Computed values

According to r2SCAN with HSE06 band edges, a Nb atom occupying a Zr lattice site in monoclinic zirconium(IV) oxide (space group P21/c) has a transition level ε(0/1−) measured from the VBM of 4.29 eV.
At the r2SCAN meta-GGA level, tetragonal NbIr3Al2 (space group P4/mmm) shows an enthalpy of formation of -0.97 eV/atom.
According to r2SCAN+U shifted to the HSE06 gap, tetragonal Fe2HfF8 (space group I-42m) has a lowest photon energy with direct absorption coefficient α_dir ≥ 1 μm⁻¹ of 5.39 eV, a calculated absorption onset energy minus bandgap of 1.20 eV, a lowest photon energy with direct absorption coefficient α_dir ≥ 10 μm⁻¹ of 7.70 eV, an α at 589 nm (direct transitions only) of 0.00 per μm and a maximum theoretical PV efficiency for a 0.5-micrometer-thick absorber (direct absorption only) of 0.0 %.
According to HSE06 hybrid DFT, the monoclinic GdY15O24(001) surface (space group C2) (terminated by YO3 over GdY, from the bulk band edges) has a conduction band minimum below the vacuum level of 0.13 eV.
According to r2SCAN meta-GGA, double perovskite Ba2HoRuO6 has a ratio of bulk to shear moduli (K/G) of 1.75, a longitudinal speed of sound of 6.07 km/s, a sound velocity vT (shear mode) of 3.46 km/s, an average elastic wave velocity vm of 3.85 km/s, a Debye temperature TD of 470 K and a theoretical minimum κL of 1.2 W/mK.
According to evGW0@r2SCAN, trigonal TiSi2C3 (space group P3m1) (P = 5 GPa) has a calculated smallest valence-to-conduction band gap at the same k-point of 1.988 eV.
According to HSE06 hybrid DFT, tetragonal Pt2AuGa2 (space group P4/mbm) (remark: doubtful: it includes the strain energy of another functional's geometry) has an enthalpy of formation of -0.61 eV/atom.
According to PET-MAD-S 1.6 (machine-learned potential), a Ti atom occupying a Sn lattice site in A15 niobium-three-tin (on 1 of 8 sublattice sites) has a substitution energy E_sub of 0.87 eV.
At the r2SCAN with HSE06 band edges level, an As atom occupying a Si lattice site in barium tetragermanate-type BaSi4O9 (space group P321) (at (0, 0, 0) on Wyckoff site 1a, growth optimized to form this defect) shows a defect formation energy at the valence band maximum (q = +1) of -2.29 eV, a defect formation energy at the valence band maximum (q = 0) of 1.86 eV and a defect formation energy at the valence band maximum (q = -1) of 5.40 eV.
According to r2SCAN meta-GGA, tetragonal Sr2Cu4AgGe3 (space group P-4m2) has an imaginary part of the dielectric constant due to interband transitions at 0.5 eV of 80, an imaginary part of the dielectric constant due to interband transitions at 0.75 eV of 38, an imaginary part of the dielectric constant due to interband transitions at 1 eV of 25, an imaginary part of the dielectric constant due to interband transitions at 1.25 eV of 23, an imaginary part of the dielectric constant due to interband transitions at 1.5 eV of 18 and an imaginary part of the dielectric constant due to interband transitions at 2 eV of 12.
At the r2SCAN meta-GGA level, MoIr2Zn2 (space group Cmmm) shows an absorption cross section per unit volume of a small sphere in water from 400 to 700 nm of 10 μm²/μm³ and an absorption cross section per unit volume of a small sphere in water from 700 to 1350 nm of 4.0 μm²/μm³.
According to rigid-ion Morse (force field), cubic titanium orthosilicate (space group F-43m) has a lowest ω_opt(Γ) (< 0 if imaginary) of 80.62 1/cm.
At the r2SCAN+U level, the monoclinic Mn(BF4)F(110) surface (space group C2/c) shows a surface formation energy of 0.22 J m⁻².
According to r2SCAN+D3(BJ), hexagonal antimony selenide bromide (space group P63mc) (keeping the SbSeCl lattice) has a G_Hill of 18.28 GPa, a Young's modulus (Voigt–Reuss–Hill average) of 47.53 GPa, a c11 of 69.14 GPa, a c12 of 32.79 GPa and a c13 of 26.05 GPa.
According to r2SCAN meta-GGA, FeSb2 (space group I4/mcm) has a (ρλ)_max (worst transport axis) of 15.2 ×10⁻¹⁶ Ω m² and a transport spin polarisation of 51 %.
At the r2SCAN meta-GGA level, rhombohedral LiSnS2 (space group R-3m) shows an elastic modulus c11 of 103 GPa, an elastic modulus c12 of 36.8 GPa, an elastic modulus c13 of 25.3 GPa, an elastic modulus c33 of 81.9 GPa, an elastic modulus c44 of 29.8 GPa and an elastic modulus c14 of 0.6 GPa.
At the PET-OMat-S (machine-learned potential) level, monoclinic Ba2Ir3Pt (space group C2/m) shows an isotropic aggregate VS of 1.769 km/s and a Debye temperature derived from elastic moduli of 213.6 K.
At the r2SCAN meta-GGA level, tetragonal Mg2CdZn2Se5 (space group I-4m2) shows a volume of 25.3 Å^3/atom.
At the r2SCAN meta-GGA level, tetragonal CaRuGe (space group P4/nmm) shows an average Bader charge of Ca of 1.35 e, an average Bader charge of Ru of -0.69 e and an average Bader charge of Ge of -0.65 e.
According to DFT (PBEsol), orthorhombic Li3TlI4 (space group Cmmm) has an enthalpy of formation of -1.17 eV/atom.
At the DFT (PBEsol) level, a neutral O vacancy in K5PdO2I (space group P4/mmm) (36-atom cell) shows a calculated occupied-unoccupied gap of 0.185 eV.
At the r2SCAN shifted to the HSE06 gap level, Na3AgF7 (space group Cm) shows a calculated absorption onset energy minus bandgap of 0.04 eV, a lowest photon energy with direct absorption coefficient α_dir ≥ 10 μm⁻¹ of 1.25 eV, an α at 589 nm (direct transitions only) of 9.0 per μm and a maximum theoretical PV efficiency for a 0.5-micrometer-thick absorber (direct absorption only) of 27.4 %.
At the r2SCAN meta-GGA level, the monoclinic Ca5Pt2(001) surface (space group C2/c) (11.2 Å thick) shows an electronic density of states near the Fermi level (within about 0.2 eV) of 0.487 states/eV per atom.
At the r2SCAN meta-GGA level, alpha-MnAs (space group P63/mmc) shows a G of 45 GPa and a Young's modulus of 110 GPa.